compound & space group & method & result \\
\hline
V$_{2}$TeI$_{2}$ & P$\bar{3}$m1, no. 164 & r2SCAN+rVV10 & volume of the unit cell 142.2 Å³; number of atoms in the cell 5 \\
AgCuTi$_{4}$Zr$_{6}$ & I4/mmm, no. 139 & PET-MAD-S 1.6 (machine-learned potential) & volume of the unit cell (Z = 2) 478.1 Å³ \\
FeMnBa$_{2}$O$_{5}$ & Cc, no. 9 & r2SCAN & volume of the unit cell 512.6 Å³; number of atoms in the cell 36 \\
SnGaSrH & P3m1, no. 156 & MACE-MPA-0 (machine-learned potential) & volume of the unit cell (Z = 1) 87.69 Å³ \\
Sn$_{3}$Cd$_{3}$Se$_{2}$Te$_{4}$ & C2/m, no. 12 & HSE06 & volume of the unit cell (Z = 2) 687.2 Å³; volume per atom 28.63 Å³ \\
fcc iridium & Fm$\bar{3}$m, no. 225 & PBE & volume of the unit cell (4 atoms) 57.51 Å³ \\
Fe$_{3}$Mn & Pm$\bar{3}$m, no. 221 & revTPSS & volume of the unit cell (4 atoms) 47.79 Å³ \\
Nb2Se5 & Cmmm & PBE & volume of the unit cell (Z = 2) 419.1 Å³; volume per atom 29.93 Å³ \\